{"formula": "Ca2MoF8", "sg": "C2/m", "xc": "r2SCAN+U", "magnetic moment [μB per formula unit]": 2.00}
{"formula": "In2ScSe4", "sg": "R-3m, No. 166", "xc": "rev-vdW-DF2", "total magnetic moment [μB/formula unit]": 0.00}
{"formula": "Pt4Sc4Si7", "sg": "I4/mmm, No. 139", "xc": "r2SCAN meta-GGA", "magnetic moment [μB/formula unit]": 0.00}
{"formula": "YFeAsS", "sg": "P4/nmm, No. 129", "xc": "DFT (PBE)", "remark": "another spin order may be lower", "net moment [μB/formula unit]": 1.86}